Calculated properties

Q: What does DFT (PBEsol) give for Sr3Ag2Cu2P4 (P-3m1)?
A: The unit cell volume (Z = 1) is 228.7 Å³.

Q: What does HSE12s+SOC give for TaCoGe (P63mc)?
A: The unit cell volume is 84.46 Å³, the number of atoms in the cell is 6 and the volume per atom is 14.08 Å³.

Task: estimate the AM05 result for SrCa2PbTe2Se2 (P2/m).
Answer: unit cell volume 246.2 Å³ and number of formula units Z 1

Task: estimate the GFN1-xTB (tight binding) result for ordered Si₀.₅Ge₀.₅ (P4̄m2, no. 115).
Answer: unit cell volume 184.9 Å³ and number of atoms in the cell 8

Task: estimate the r2SCAN+SOC result for CuNbTi₂ (Fm3̄m, no. 225).
Answer: unit cell volume (Z = 4) 248.6 Å³

Task: estimate the SevenNet-0 (machine-learned potential) result for Pt₃Co₃Fe₂ (R3̄m, no. 166).
Answer: unit cell volume (hexagonal axes, Z = 3) 312.8 Å³ and volume per atom 13.03 Å³

Q: What does DFT (r2SCAN) give for Be2SeS (I-42d)?
A: The unit cell volume is 252.0 Å³ and the number of formula units Z is 4.

Q: What does DFT (r2SCAN) give for Y₃La (Cmmm, no. 65)?
A: The unit cell volume is 275.4 Å³ and the number of formula units Z is 2.

Q: What does DFT (PBEsol) give for NbN (niobium nitride) (Fm3̄m, no. 225)?
A: The unit cell volume is 84.16 Å³ and the number of formula units Z is 4.

Q: What does DFT (PBEsol) give for D024 Pd₃Hf (P6₃/mmc, no. 194)?
A: The unit cell volume (Z = 4) is 247.7 Å³.

Task: estimate the hybrid DFT (HSE06) result for Ru₂As₃Bi (Pm, no. 6).
Answer: unit cell volume (6 atoms) 109.4 Å³

Task: estimate the HSE06+D3 result for CeOCl₂ (P6₃/mmc, no. 194).
Answer: unit cell volume (8 atoms) 162.0 Å³

Q: What does DFT (r2SCAN) give for Ni₂TcMoTa₂B₄ (Pmm2, no. 25)?
A: The unit cell volume is 104.7 Å³ and the number of atoms in the cell is 10.

Q: What does r2SCANh give for TbMnO3 (Pnma)?
A: The unit cell volume (Z = 4) is 226.4 Å³ and the volume per atom is 11.32 Å³.

Task: estimate the PET-MAD-S 1.6+D3(BJ) (machine-learned potential) result for Mo4S5TeSe2 (Pm).
Answer: unit cell volume 233.6 Å³, number of formula units Z 1 and volume per atom 19.47 Å³

Q: What does r2SCAN+rVV10 give for LiOH (P1)?
A: The unit cell volume is 91.32 Å³, the number of atoms in the cell is 12 and the volume per atom is 7.610 Å³.

Task: estimate the DFT (r2SCAN) result for TlBiO3 (Pna21).
Answer: unit cell volume (Z = 4) 306.6 Å³

Task: estimate the r2SCAN+D3(BJ)+SOC result for Au₄Nb (I4/mmm, no. 139).
Answer: unit cell volume (10 atoms) 170.5 Å³

Task: estimate the DFT (r2SCAN) result for PbIn₄Sr₆ (P4/mmm, no. 123).
Answer: unit cell volume 398.9 Å³ and number of formula units Z 1

Task: estimate the DFT (r2SCAN) result for BaPbSiO₆Se (Cm, no. 8).
Answer: unit cell volume 642.4 Å³, number of atoms in the cell 40 and volume per atom 16.06 Å³

Task: estimate the MACE-MPA-0 (machine-learned potential) result for TiCrMo (Imma).
Answer: unit cell volume (Z = 4) 181.1 Å³

Task: estimate the r2SCAN+rVV10 result for Sn₃CoF₃ (R3m, no. 160).
Answer: unit cell volume (hexagonal axes) 362.0 Å³ and number of formula units Z 3

Task: estimate the r2SCAN+U+rVV10 result for TiO(NO3)2 (I212121).
Answer: unit cell volume 499.6 Å³ and number of atoms in the cell 40

Task: estimate the PET-MAD-S 1.6 (machine-learned potential) result for MoZrCSi (R3m, no. 160).
Answer: unit cell volume (hexagonal axes, 12 atoms) 173.4 Å³ and volume per atom 14.45 Å³

Task: estimate the EAM (force field) result for Fe3Co8Ni2 (C2/m).
Answer: unit cell volume (Z = 2) 291.2 Å³

Task: estimate the DFT (r2SCAN) result for KLaF4 (P-6).
Answer: unit cell volume (Z = 3) 278.3 Å³

Q: What does DFT (r2SCAN) give for ZnRu₂Si (Cmcm, no. 63)?
A: The unit cell volume (Z = 4) is 205.1 Å³.

Task: estimate the DFT (PBE) result for CdZn2Te3 (P3m1).
Answer: unit cell volume 190.1 Å³ and number of atoms in the cell 6

Task: estimate the DFT (PBEsol) result for AlGaYLa (Amm2, no. 38).
Answer: unit cell volume 206.4 Å³ and number of formula units Z 2

Q: What does DFT (PBEsol) give for VRbCl₃ (P6₃/mmc, no. 194) (remark: doubtful: the run may have ended in a false, metastable or unconverged electronic or spin state)?
A: The unit cell volume (Z = 2) is 235.6 Å³.

Task: estimate the DFT (PBE) result for PtK₂P₂ (Cmcm, no. 63).
Answer: unit cell volume 559.4 Å³, number of atoms in the cell 20 and volume per atom 27.97 Å³

Q: What does DFT (r2SCAN) give for TiSc₂S₄ (Fd3̄m, no. 227)?
A: The unit cell volume (56 atoms) is 1217 Å³.